Calculated properties

Compound & Theory & Result \\
\hline
Immm Nb3B4(001) on P-4m2 AlGaAs2(112) [zincblende (110)] & r²SCAN+rVV10 & shortest distance across the interface 2.59 Å; interfacial dipole shift -0.49 eV \\
F-43m BeTe(100) on I-42d MgGeP2(001), fit 2 & r²SCAN+rVV10 & minimum film–substrate interatomic distance 2.17 Å \\
cubic LaZn(100)/cubic GaAs(100) & r²SCAN+rVV10 & shortest distance across the interface 2.91 Å; interfacial dipole shift -2.06 eV \\
cubic ScPt3(110)/cubic CoCr2O4(110), lattice match 2 & r²SCAN+rVV10 & shortest distance across the interface 1.95 Å; interfacial dipole shift -1.01 eV \\
cubic Au(111)/rhombohedral TiNb3O6(10-11) & r²SCAN+rVV10 & shortest distance across the interface 2.18 Å; interfacial dipole shift 0.647 eV \\
trigonal Zr5Te6(10-11)/tetragonal Ba2ZrO4(001) & r²SCAN+rVV10 & shortest distance across the interface 1.86 Å; interfacial dipole shift 2.02 eV \\
hexagonal YSi2(10-11)/tetragonal CuGaSe2(110) & r²SCAN+rVV10 & shortest distance across the interface 2.33 Å; interfacial dipole shift -0.66 eV \\
trigonal Sb2Te(0001)/rhombohedral InGaZnO4(11-20) & r²SCAN+rVV10 & shortest distance across the interface 2.11 Å; interfacial dipole shift -0.42 eV \\
cubic Au(111)/tetragonal CuAlSe2(103) & r²SCAN+rVV10 & shortest distance across the interface 2.47 Å; interfacial dipole shift -0.29 eV \\
cubic Pd(100)/monoclinic Rb2PaF7(11-1) & r²SCAN+rVV10 & shortest distance across the interface 2.24 Å; interfacial dipole shift 1.37 eV \\
Pm-3m AuZn(100) on P4/nmm BaHCl(001) & r²SCAN+rVV10 & shortest distance across the interface 2.51 Å; interfacial dipole shift 0.70 eV \\
I4/mmm MoSi2(110) on F-43m BeTe(110) & r²SCAN+rVV10 & shortest distance across the interface 2.38 Å; interfacial dipole shift -0.365 eV \\
TiSi2(111) (Fddd)/orthorhombic CaSnO3(001) & r²SCAN+rVV10 & shortest distance across the interface 1.63 Å; interfacial dipole shift 0.603 eV \\
cubic YSe(100)/cubic AlAs(110), lattice match 2 & r²SCAN+rVV10 & shortest distance across the interface 2.86 Å; interfacial dipole shift -1.79 eV \\
rhombohedral PdCoO2(0001)/cubic Rb2TeCl6(111) & r²SCAN+rVV10 & shortest distance across the interface 2.30 Å; interfacial dipole shift 0.08 eV \\
P212121 Ag2SiO3(001) on P4/mmm K2PtCl4(001) & r²SCAN+rVV10 & shortest distance across the interface 2.45 Å \\
orthorhombic ZrSi2(010)/hexagonal AlN(11-20) & r²SCAN+rVV10 & shortest distance across the interface 2.18 Å \\
hexagonal Re(0001)/rhombohedral Bi2Se3(0001) & r²SCAN+rVV10 & shortest distance across the interface 2.51 Å; interfacial dipole shift 0.40 eV \\
tetragonal Pb2ZrTiO6(100) [perovskite (110)]/orthorhombic Ag2SO4(011) & r²SCAN+rVV10 & shortest distance across the interface 2.15 Å \\
orthorhombic NiSi(011)/cubic InSb(100) & r²SCAN+rVV10 & shortest distance across the interface 2.55 Å \\
TaN(10-10) (P-62m)/trigonal Ba5Nb4O15(0001) & r²SCAN+rVV10 & shortest distance across the interface 1.98 Å \\
hexagonal Ti3Al(0001)/rhombohedral TeO3(0001) & r²SCAN+rVV10 & shortest distance across the interface 1.63 Å; interfacial dipole shift -2.97 eV \\
monoclinic Y2S3(10-1)/cubic Si(100) & r²SCAN+rVV10 & shortest distance across the interface 2.20 Å \\
monoclinic TaAs2(20-1)/tetragonal Ba2ZrS4(001) & r²SCAN+rVV10 & shortest distance across the interface 2.64 Å; interfacial dipole shift 1.57 eV \\
I4/mmm TiGa3(112) on Pbcn BiVO4(010) & r²SCAN+rVV10 & shortest distance across the interface 1.95 Å; interfacial dipole shift -0.72 eV \\
Pmmn Ag3Sn(100) on Pmc21 AlGaN2(010) [wurtzite (10-10)] & r²SCAN+rVV10 & shortest distance across the interface 2.18 Å; interfacial dipole shift -0.09 eV \\
tetragonal Bi2O2Se(101)/cubic Si(111) & r²SCAN+rVV10 & shortest distance across the interface 1.66 Å \\
tetragonal Ti5Si4(100)/orthorhombic SrY2O4(100) & r²SCAN+rVV10 & shortest distance across the interface 1.81 Å; interfacial dipole shift 3.20 eV \\
hexagonal V2AlC(0001)/orthorhombic Ag3AsS4(010) & r²SCAN+rVV10 & shortest distance across the interface 2.26 Å; interfacial dipole shift -0.44 eV \\
tetragonal CuInTe2(001)/cubic CuI(100), lattice match 2 & r²SCAN+rVV10 & minimum film–substrate interatomic distance 2.50 Å \\
Im-3m W(110) on Fd-3m Si(110) & r²SCAN+rVV10 & shortest distance across the interface 2.42 Å; interfacial dipole shift 0.247 eV \\
trigonal TiSe2(0001)/hexagonal MoSe2(0001) & r²SCAN+rVV10 & shortest distance across the interface 3.47 Å; interfacial dipole shift 0.24 eV \\